Formula	Space group	Theory	Result
BaSr3Zn2	P4mm	HSE06	cell volume (6 atoms) 241.7 Å³
SnPbGe3Si3	Pm	GFN1-xTB (tight binding)	cell volume (8 atoms) 210.6 Å³
TlLaHf2S6	C2/m	r²SCAN	cell volume 594.4 Å³; number of formula units Z 2
CsGdSeS	P-6m2	r2SCAN+rVV10	cell volume 246.6 Å³; number of formula units Z 2